| Formula | Symmetry | Method | Result |
|---|---|---|---|
| CuPdTa₁₀ | P1̄ | HSE | unit-cell volume 208.6 Å³; number of atoms in the cell 12 |
| DyIrSi₃ | I4mm | r²SCAN | unit-cell volume (10 atoms) 170.7 Å³ |
| In₂Li₂Se₆Si | Cc | r2SCAN+rVV10 | volume of the unit cell 1107 Å³; number of formula units Z 4 |
| Al₃CeNi₂ | P6/mmm | r²SCAN | unit cell volume (Z = 1) 96.04 Å³ |